r2SCAN+D3(BJ)-ATM run on Pt₂CuAl (Pmmm, #47) finished: conventional cell volume = 54.61 Å³, number of atoms in the cell = 4, volume per atom = 13.65 Å³
SevenNet-l3i5+D3(BJ) (machine-learned potential) run on C20H46N2O2Zn2 (P-1) finished: conventional cell volume (Z = 1) = 573.8 Å³
optB88-vdW run on LaPdGa2Si (I4mm) finished: conventional cell volume (10 atoms) = 201.2 Å³
r2SCAN+D4 run on YMoN₂I₂ (P2₁/m, #11) finished: conventional cell volume (12 atoms) = 300.4 Å³, volume per atom = 25.03 Å³
PET-OMat-S (machine-learned potential) run on CaAl2Si2-type BaCd2As2 (P-3m1) finished: conventional cell volume = 142.3 Å³, number of atoms in the cell = 5, volume per atom = 28.46 Å³
r2SCAN+SOC run on MAX-phase Hf₂SnN finished: conventional cell volume (Z = 2) = 132.5 Å³
DFT (PBEsol) run on LaB2 (P6/mmm) finished: conventional cell volume (Z = 1) = 40.04 Å³
PBE+U run on Mg₂Mn₉GaO₁₆ (R3m, #160) finished: conventional cell volume (hexagonal axes, 84 atoms) = 961.0 Å³, volume per atom = 11.44 Å³
r2SCAN+U run on TlVCl₂F (P4/mmm, #123) finished: conventional cell volume = 106.0 Å³, number of formula units Z = 1
rev-vdW-DF2 run on CsCl-type ScAg finished: conventional cell volume = 39.48 Å³, number of atoms in the cell = 2, volume per atom = 19.74 Å³
MS2 run on BaAg₂Al (R3̄m, #166) finished: conventional cell volume (hexagonal axes) = 318.0 Å³, number of atoms in the cell = 12
hybrid DFT (HSE06) run on BaHSeI (P6₃mc, #186) finished: conventional cell volume = 288.8 Å³, number of formula units Z = 2, volume per atom = 36.10 Å³